DFT results

Dy2GeMoO8 in #119 by r2SCAN -> formation enthalpy -2.86 eV/atom